DFT results

Within r2SCAN, PtRb2Cl2F4 [I4/mmm] is found to have a cohesive energy with spin-orbit coupling of 3.49 eV/atom.
L12 NiPt3 [Pm-3m] was studied in r2SCAN, where its cohesive energy with spin-orbit coupling equals 5.08 eV/atom.